Formula & Symmetry & System & Theory & Remark & Result \\
\hline
LaMg8Al4 & I4/mmm & - & r²SCAN & - & width of hyperbolic range 0.00 eV; mean interband ε2 from 800 to 2500 nm 60 \\
LaYCu$_2$O$_4$ & P$\bar{3}$m1 & - & TM & - & mean electron mass 0.85 electron masses \\
lutetium titanate & P2$_1$ & - & HSE06 & - & theoretical band gap 4.72 eV \\
La$_9$CSb$_5$O$_4$ & P4/n & - & r2SCAN+rVV10 & - & elastic constant (C16) -16.8 GPa \\
Ba4P2O & I4/mmm & - & r2SCAN+rVV10 & - & mean electron mass 0.31 electron masses \\
CaTiNbIr2 & I-4m2 & - & r²SCAN & - & plasma frequency 3.36 eV; rms Fermi velocity 3.93 ×10⁵ m/s; resistivity times mean free path 18.0 ×10⁻¹⁶ Ω m²; lowest plasma frequency 3.29 eV; highest plasma frequency 3.51 eV; resistivity times mean free path along best axis 15.6 ×10⁻¹⁶ Ω m² \\
vanadium(III) sulfate & C2/c & - & r2SCAN+U and HSE06 & - & highest polar longitudinal frequency 1376 cm-1 \\
Ruddlesden-Popper Sr2SnO4 & I4/mmm & Li on Sr's site & r2SCAN with HSE06 band edges & - & zero phonon line (electron capture at charge 0) 3.34 eV; relaxation energy (electron capture at charge 0) 1.28 eV; mean phonon energy (electron capture at charge 0) 44 meV; lower bound on the Huang Rhys factor (electron capture at charge 0) 29.3; classical barrier to nonradiative capture (electron capture at charge 0) 0.83 eV; emission peak if radiative (electron capture at charge 0) 2.06 eV \\
Ni9Ge2S2 & I-4m2 & - & r²SCAN & - & electrons per atom (filled shells, Ni 3d) 8.9; band centre from the Fermi level (filled shells, Ni 3d) -2.15 eV; electrons per atom (filled shells, Ge 4s) 1.5; band centre from the Fermi level (filled shells, Ge 4s) -10.10 eV; electrons per atom (filled shells, Ge 4p) 3.1; band centre from the Fermi level (filled shells, Ge 4p) -5.06 eV \\
NaCuTe & P4/nmm & - & r2SCAN shifted to the HSE06 gap & - & refractive index at 589 nm (across c) 3.11; refractive index at 589 nm (along c) 3.04 \\
LiGeF$_3$ & R$\bar{3}$ & - & r2SCAN+rVV10 shifted to the HSE06 gap & - & refractive index at long wavelengths 1.61; electronic permittivity 2.58; refractive index at 589 nm 1.64; birefringence at long wavelengths 0.069; birefringence at 589 nm 0.083; Abbe number 29 \\
Bi2(SeO3)2(SeO4) & C2/c & holes & r2SCAN + spin-orbit coupling & The holes are so heavy that they may hop rather than move in bands, which the calculation assumes & Seebeck coefficient at 300 K (doping 1e+18 per cm³) 715 μV/K; Seebeck coefficient at 300 K (doping 1e+19 per cm³) 517 μV/K; Seebeck coefficient at 300 K (doping 1e+20 per cm³) 321 μV/K; Seebeck coefficient at 300 K (doping 1e+21 per cm³) 135 μV/K \\
CsSrMnS4 & P21/m & - & r2SCAN+rVV10 shifted to the HSE06 gap & - & theoretical onset above band gap 0.02 eV; onset of direct absorption at 10 per μm 1.60 eV; direct absorption at 589 nm 12 per μm; efficiency of an ideal solar cell 0.5 μm thick by direct absorption 32.5 % \\
Ag$_3$SbSe$_4$ & I$\bar{4}$2m & - & r2SCAN+rVV10 & - & field gradient Vzz (Sb) 0.63 ×10²¹ V/m²; field gradient's asymmetry (Sb) 0.00; quadrupole coupling size (Sb) 8.25 MHz; highest NQR line (Sb) 2.48 MHz; field gradient Vzz (Se) 39.4 ×10²¹ V/m²; field gradient's asymmetry (Se) 0.06 \\
Zr$_7$Sn & Fm$\bar{3}$m & - & r²SCAN & - & interband ε2 (0.5 eV) 114; interband ε2 (0.75 eV) 62; interband ε2 (1 eV) 33; interband ε2 (1.25 eV) 25; interband ε2 (1.5 eV) 24; interband ε2 (2 eV) 16 \\
rock-salt SrO & Fm-3m & gap: HSE06 & the Bethe-Salpeter equation (on r2SCAN's bands) & - & binding energy of the lowest singlet exciton by the Bethe-Salpeter equation 0.521 eV; height of the first bright exciton above the lowest singlet 7 meV; separation of the lowest singlet from the first that isn't dark 7 meV; total oscillator strength of the first bright exciton 4.57 per nm³; best-polarised oscillator strength of the first bright exciton 4.6 per nm³; height of the lowest singlet exciton above the lowest triplet 45.9 meV \\